Crystal, Symmetry, Case, Theory, Remark, Result
GeTeSe, I212121, -, r2SCAN+rVV10, -, bulk modulus 20 GPa
trigonal BaMnP₂S₈, P-3, -, MACE-MPA-0 (machine-learned potential), -, bulk modulus 27 GPa
monoclinic Ca₂Cd₃Cu₂, C2/m, -0.8% (001) biaxial strain, PET-OMat-S (machine-learned potential), -, volume 22.0 Å³/atom
orthorhombic potassium silver carbonate, Pcca, -, r2SCAN meta-GGA, -, hole mass (along c) 3.1 m_e; hole mass (along b) 4.2 m_e; hole mass (along a) 7.9 m_e
tetragonal SrMgPd₆, P4/mmm, -, DFT-LDA, -, calculated band gap 0.00 eV
gamma-germanium nitride, -, at p = 10 GPa, B1WC, -, calculated band gap 3.50 eV
rhombohedral OsGaCl₆, R-3m, -, AM05, not the ground state, calculated band gap 0.00 eV
monoclinic Tl₃NpI₂Br₆, C2/m, Np-237 Mossbauer data, r2SCAN meta-GGA, -, isomer shift against NpAl2 (Np) -1 mm/s
monoclinic Y₄BiPTe₂, P2/m, -, r2SCAN+rVV10, -, resistivity times mean free path along worst axis 32.6 ×10⁻¹⁶ Ω m²
cubic ZrTiW₄, F-43m, -, r2SCAN meta-GGA, -, volume 17.9 Å³/atom
monoclinic ZrPt₄S₅Se₅, Cm, "two-dimensional structure, N = 2 layers", r2SCAN+D3(BJ), -, cleavage energy 0.41 J/m2
triclinic lithium tantalate, P-1, at a temperature of 300 K, r2SCAN meta-GGA, -, lattice thermal conductivity within one 100 nm grain (a) 4.3 W/(m K); lattice thermal conductivity within one 100 nm grain (b) 2.5 W/(m K); lattice thermal conductivity within one 100 nm grain (c) 4.9 W/(m K)
Rb2P3, Fmmm, "neutral P vacancy (site 2 of 2), 30-atom cell", DD-r2SCANH, -, calculated gap between filled and empty levels 1.331 eV; net spin moment of the cell 1 μB; largest spin moment on one atom 0.267 μB
Fm-3m Mg2Si(110) on P42/mnm SnO2(110), -, -, r2SCAN+rVV10 with HSE06 band edges, -, valence offset (film less substrate) 3.46 eV; conduction offset (film less substrate) 1.15 eV
tetragonal TaNb₄Mo₅, P4/mmm, -, HSE06 hybrid DFT, -, calculated band gap 0.00 eV
non-crystalline ITO (In:Sn = 50:50), -, -, r2SCAN+rVV10, a learned potential made the glass, electronic dielectric constant 4.44; static dielectric constant 16.0